DFT results

Ti4Ni15Pd in P4/mmm | r²SCAN | cell volume V (Z = 1) 229.0 Å³ | volume per atom 11.45 Å³
Na3PbTe in R-3m | r2SCAN+rVV10 | conventional cell volume (hexagonal axes, Z = 6) 940.8 Å³ | volume per atom 31.36 Å³
In2Al2PAs3 in Cmm2 | rSCAN | volume of the unit cell 396.3 Å³ | number of formula units Z 2 | volume per atom 24.77 Å³
B2 ZnCu | LDA | unit-cell volume 23.83 Å³ | number of formula units Z 1 | volume per atom 11.92 Å³
Zr$_2$AgAuCd$_4$ in Amm2 | GGA-PBEsol | unit cell volume (16 atoms) 313.5 Å³
InGaSb$_2$ in P3m1 | GGA-PBE | unit cell volume 133.0 Å³ | number of formula units Z 1
NbMoN$_2$ in Pmm2 | GGA-PBEsol | cell volume 41.65 Å³ | number of atoms in the cell 4
Ta3W5 in Pmm2 | N12 | volume of the unit cell 133.3 Å³ | number of formula units Z 1 | volume per atom 16.67 Å³
CrMoF$_7$ in P-1 | HSE06+D3 | volume of the unit cell (Z = 6) 724.7 Å³ | volume per atom 13.42 Å³
TiMn$_2$ Laves phase | GGA-PBE | unit cell volume (12 atoms) 152.0 Å³ | volume per atom 12.66 Å³
Zn2Au2O3 in C2/m | r²SCAN | unit cell volume 1879 Å³ | number of formula units Z 20
Mg3Ir2Ag in P4/mmm | r²SCAN | cell volume V 94.13 Å³ | number of formula units Z 1 | volume per atom 15.69 Å³